At the r2SCAN level, Lu<sub>2</sub>RuZn (space group P4/mmm, tetragonal) shows a density of 11.14 g cm⁻³, a cohesion energy of 4.54 eV per atom and a DOS at the Fermi level of 0.63 per eV per atom.
At the r2SCAN+rVV10, from the Fermi surface level, CsInSb (space group P4/nmm, tetragonal) shows an average unscreened plasma frequency of 3.80 eV.
According to LDA, NaN<sub>3</sub> (space group R-3m, rhombohedral) ((0001)-plane biaxial strain: +1.6%) has a mean atomic volume of 14 A^3/atom.
At the r2SCAN level, LaRhSi (space group P4/nmm, tetragonal) shows a net magnetization of 0.0 μ_B/atom.
According to r2SCAN, NiP<sub>2</sub> (space group Pnnm, orthorhombic) has a density of 4.87 g cm⁻³, a ΔE vs. competing phases of -57 meV per atom, a cohesion energy of 4.24 eV per atom and a DOS at the Fermi level of 0.19 per eV per atom. Experiment gives NiP2 (C2/c) a density of 4.576 g/cm³ (x-ray).
At the r2SCAN with spin-orbit coupling level, WAs<sub>2</sub> (space group C2/m, monoclinic) shows an E<sub>inv</sub> (r2SCAN, negative for inverted bands) of 0.20 eV.
According to GLLB-SC, KO<sub>3</sub>Br (space group R3m, rhombohedral) (under biaxial strain of +3.6% in the (0001) plane, other dimensions fixed) has a reciprocal of the direction-averaged inverse hole effective mass of 1.841 m0.
At the r2SCAN level, ScZrF<sub>7</sub> (space group P2<sub>1</sub>2<sub>1</sub>2, orthorhombic) shows a density of 3.75 g cm⁻³, a ΔE vs. competing phases of 21 meV per atom and a cohesion energy of 5.88 eV per atom.
At the HSE06 level, BiBAsO<sub>3</sub>(BO<sub>3</sub>) (space group R3, rhombohedral) shows a mean atomic volume of 14 A^3/atom.
According to r2SCAN, cubic BAs ((001)-plane biaxial strain: -3%) has a CBM effective mass of 0.28 m0.
According to r2SCAN, LaYF<sub>6</sub> (space group P-6, hexagonal) has a mean atomic volume of 15 A^3/atom.
At the r2SCAN level, La<sub>4</sub>Mg<sub>4</sub>Pb<sub>5</sub> (space group I4/mmm, tetragonal) shows an E<sub>form</sub> of -0.6 eV per atom.
At the PBE+D4+U level, MgInAlO<sub>4</sub> (space group R3m, rhombohedral) shows a CBM effective mass of 0.31 m0.
According to PBEsol, Y3LuPt4Sb4 (space group P-43m) has a CBM effective mass of 0.05 m0.
At the HSE06 level, CsK<sub>2</sub>BiF<sub>6</sub> (space group Pmmm, orthorhombic) shows a computed band gap of 5.8 eV.
According to PBEsol, SeO<sub>2</sub> (space group Cc, monoclinic) has a computed band gap of 3.5 eV.